1. MnCu3Se4 (I-42m): r²SCAN plasma frequency 4.13 eV, rms Fermi velocity 4.46 ×10⁵ m/s, resistivity times mean free path 15.6 ×10⁻¹⁶ Ω m², lowest plasma frequency 4.08 eV, highest plasma frequency 4.15 eV, resistivity times mean free path along best axis 15.2 ×10⁻¹⁶ Ω m²
2. Au3AgSr2Ge4 (P-4m2): r²SCAN plasma frequency 4.87 eV, rms Fermi velocity 7.33 ×10⁵ m/s, resistivity times mean free path 15.9 ×10⁻¹⁶ Ω m², lowest plasma frequency 4.16 eV, highest plasma frequency 5.19 eV, resistivity times mean free path along best axis 13.7 ×10⁻¹⁶ Ω m²
3. TiCoSi (P-62m), +2.4% uniaxial strain along [11-20], other dimensions held: r²SCAN density of states within about 0.2 eV of the Fermi level 0.693 states/eV per atom, energy relative to the unstrained cell 7.559 meV/atom, uniaxial stress, positive in tension 7.567 GPa
4. Ta6Mg3O11 (P-3m1): r²SCAN strongest Raman line 270 cm-1, strongest Raman line percent of area 52, strongest Raman line efficiency 2900 ×10⁻⁹ per cm per sr, total Raman efficiency 5500 ×10⁻⁹ per cm per sr, mean electronic permittivity 6.27
5. W3B2(110) surface (P4/mbm), W-terminated, with 2 W beneath: r²SCAN work function 4.97 eV
6. GdNaO2 (I41/amd), temp. 300 K: r²SCAN cubic forces at classical thermal displacements percent of harmonic 16, four phonon percent of heat carrying phonons scattering 22, tunnelling percent of conductivity 5
7. Cu2BaSe2 (Pnma): r²SCAN mean phonon frequency (Ba) 90 cm-1, mean phonon frequency (Cu) 101 cm-1, mean phonon frequency (Se) 140 cm-1
8. Y4CuTe3 (Cmmm): r²SCAN+rVV10 shear modulus 29.9 GPa, Young's modulus 77.6 GPa, Poisson ratio 0.30, density 6.00 g/cm³, hydrostatic bulk modulus 63.4 GPa, universal anisotropy index 1.9